Computed values

Task: estimate the r²SCAN result for Cu3Ag4 (No. 139).
Answer: product of resistivity and electron mean free path along the least favourable axis 9.47 ×10⁻¹⁶ Ω m²

Task: estimate the r²SCAN result for La2Ga2Si (No. 12).
Answer: product of resistivity and electron mean free path along the least favourable axis 29.4 ×10⁻¹⁶ Ω m²

Task: estimate the r²SCAN result for Ba2Eu3Si7 (No. 189).
Answer: product of resistivity and electron mean free path along the least favourable axis 200 ×10⁻¹⁶ Ω m²

Q: What does r²SCAN give for Rb2Na(CO3)2 (No. 166)?
A: The product of resistivity and electron mean free path along the least favourable axis is 194 ×10⁻¹⁶ Ω m² and the degree of spin polarization of the current is -100 %.